MgBe2F6 [C2/c, monoclinic] / HSE06 / calculated least direct gap 10.36 eV / calculated band gap with spin-orbit coupling 10.34 eV
Ag2Ga2TeS3 [C2] / HSE06 / calculated least direct gap 1.92 eV
Zn3(TeO3)2Cl2 [C2/m, monoclinic] / r2SCAN+rVV10 / calculated least direct gap 2.99 eV / calculated band gap with spin-orbit coupling 2.96 eV
FrAmTe2 [R-3m] / HSE06 / calculated least direct gap 0.90 eV
RhGeS [P21] / HSE06 / calculated least direct gap 1.20 eV / calculated band gap with spin-orbit coupling 0.95 eV
Sb2AsS2 [C2/m] / HSE06 / calculated least direct gap 0.84 eV
Cs2VCl5F [I4mm, tetragonal] / HSE06 / calculated least direct gap 2.78 eV
C12H9FOS2 [P21, monoclinic] / HSE06 / calculated least direct gap 3.15 eV / calculated band gap with spin-orbit coupling 3.13 eV
Ba2PdThO6 [Fm-3m, cubic] / HSE06 / calculated least direct gap 3.55 eV / calculated band gap with spin-orbit coupling 3.47 eV / calculated least direct gap with spin-orbit coupling 3.47 eV
Cu2ZrSe3 [C2/m, monoclinic] / HSE06 / calculated least direct gap 1.31 eV / calculated band gap with spin-orbit coupling 1.03 eV
BaIr2S4 [P21/m, monoclinic] / HSE06 / calculated least direct gap 2.28 eV
GeTa2O6 [C2/c, monoclinic] / HSE06 / calculated least direct gap 3.46 eV / calculated band gap with spin-orbit coupling 3.40 eV / density 7.76 g/cm³ / energy above competing phases 27 meV/atom
K2Ba6Cd7Sn9Ge30 [R3, rhombohedral] / HSE06 / calculated least direct gap 0.69 eV
Sc2SnSe4 [C2/m, monoclinic] / HSE06 / calculated least direct gap 1.37 eV / calculated band gap with spin-orbit coupling 0.59 eV / calculated least direct gap with spin-orbit coupling 1.34 eV
K2Si2S5 [C2/c, monoclinic] / r2SCAN+rVV10 / calculated least direct gap 3.66 eV
BaCu(SeO4)2 [P-1, triclinic] / HSE06 / calculated least direct gap 4.21 eV
Fr2TlAsCl6 [Fm-3m, cubic] / HSE06 / calculated least direct gap 1.91 eV / calculated band gap with spin-orbit coupling 1.40 eV / calculated least direct gap with spin-orbit coupling 1.40 eV
LiHf4TiCo5Sb4Te2 [P3m1, trigonal] / HSE06 / calculated least direct gap 0.65 eV
BaPuO2N [P4/mmm, tetragonal] / HSE06 / calculated least direct gap 2.57 eV
Na3Pm2TmSe6 [C2/m, monoclinic] / HSE06 (remark: 4f levels left out) / calculated least direct gap 3.01 eV
Cs2Na2B10O17 [C2/c] / HSE06 / calculated least direct gap 6.50 eV / calculated band gap with spin-orbit coupling 6.46 eV
Y3RuO7 [C2221, orthorhombic] / r2SCAN / calculated least direct gap 1.21 eV
ordered CdTe0.2S0.8 [I-4, tetragonal] / HSE06 / calculated least direct gap 1.91 eV / calculated band gap with spin-orbit coupling 1.79 eV [expt.: CdTe0.2S0.8 (alloy, wurtzite, P63mc): optical gap 2.0 eV (film, direct allowed transition, optical transmission)]
(NO2)B2F7 [C2] / HSE06 / calculated least direct gap 6.09 eV